Calculations on VP2O7 in P21/c with r²SCAN+U yield an effective density of valence states at 300 K of 1.9e+20 per cm³, a distance to the next valence band of its spin of 0.01 eV and a distance to the valence top of the other spin of 1.13 eV.
With r²SCAN, we obtain for PbTaBa2O6 in P4/mmm a density of 8.150 g/cm³, a mean distance to the nearest neighbour of 2.233 Å, a lattice constant a of 4.221 Å, a lattice constant c of 8.676 Å and a mean distance from the Pb site to its 6 nearest neighbours of 2.210 Å.
Calculations on AlGa6In in Amm2 with r²SCAN yield a nearest neighbours (Ga–Ga) of 2.67 Å, a nearest neighbours (Ga–Al) of 2.78 Å and a nearest neighbours (In–Ga) of 2.91 Å.
With r²SCAN, we obtain for Mn2CuAl3 in Cmmm a shear modulus of 79 GPa and a Young's modulus of 190 GPa.
With HSE06, we obtain for Ag4ZrSc in P4/mmm a density of states within about 0.4 eV of the Fermi level of 0.390 states/eV per atom.
With r²SCAN, we obtain for SnTi6Sb in Amm2 a largest spin moment within a sphere of 0.77 μB.
Calculations on Ca(111) on B-ended ZrB2(0001) (aluminium diboride structure) with r²SCAN+rVV10 yield a work of separation of 3.83 J/m², a work of adhesion (at most twice the metal's surface energy) of 1.12 J/m², a contact angle of 0 degrees and a spacing of 2.02 Å.
With TM, we obtain for wurtzite-derived zinc silicon nitride a computed smallest direct gap of 3.619 eV.
Calculations on Al6Ag6Y in Immm with r²SCAN yield a reflectance (450 nm) of 60 %, a reflectance (550 nm) of 59 %, a reflectance (633 nm) of 61 % and a reflectance (650 nm) of 61 %.
Calculations on Co3SbP4O16 in Pm with r²SCAN+U yield an elastic constant (C44) of 49.2 GPa, an elastic constant (C55) of 43.2 GPa, an elastic constant (C66) of 35.9 GPa, an elastic constant (C15) of -1.7 GPa, an elastic constant (C25) of 2.8 GPa and an elastic constant (C35) of -15.7 GPa.
Calculations on PtCu4 in C2/m with vdW-DF3-opt2 yield a density of states within about 0.2 eV of the Fermi level of 0.333 states/eV per atom.
Calculations on SrHf2ZrN4 in P2/m with r²SCAN yield a density of 9.52 g/cm³, an energy above competing phases of 116 meV/atom, a cohesive energy of 6.60 eV/atom and a states at Fermi level of 0.21 per eV per atom.
With r²SCAN with spin–orbit coupling, we obtain for C13H14O5 in P21 a valence spin splitting of 0.00 meV and a conduction spin splitting of 0.00 meV.
Calculations on (Ta2O5)0.639(SiO2)0.361 glass with r²SCAN+rVV10 (remark: a learned potential made the glass) yield an electronic dielectric constant of 3.82 and a static dielectric constant of 16.4.
Calculations on Sr3AlV2O9 in P-3m1 with r²SCAN+U yield an interband ε2 (3 eV) of 5.4 and an interband ε2 (5 eV) of 3.4.
Calculations on HfGaN2 in P3m1 with r²SCAN yield a density of 9.95 g/cm³, an energy above competing phases of 65 meV/atom, a cohesive energy of 5.94 eV/atom and a states at Fermi level of 0.16 per eV per atom.